{"formula": "Fe3Co4Pt", "sg": "P4/mmm, tetragonal", "xc": "DFT (r2SCAN)", "μ_0M_s [T]": 2.01, "spin polarization ratio at the Fermi level [%]": -53}
{"formula": "Zr3Cu2Zn", "sg": "P4/mmm, tetragonal", "xc": "DFT (r2SCAN)", "average volume per atom [Å3/atom]": 18}
{"formula": "MgV2Co3Sb3", "sg": "Cc, monoclinic", "xc": "r2SCAN shifted to the HSE06 gap", "calculated absorption onset relative to the band gap [eV]": 0.22, "direct absorption onset at α = 10 μm⁻¹ [eV]": 1.76, "direct absorption coefficient at 589 nm [per μm]": 49, "limiting efficiency of a 0.5-micrometre-thick solar cell based on the direct absorption spectrum [%]": 26.9}
{"formula": "Hf4AuIn", "sg": "P4/mmm, tetragonal", "xc": "DFT (r2SCAN)", "mean Bader effective charge QB of Au [e]": -1.47, "mean Bader effective charge QB of In [e]": -0.88}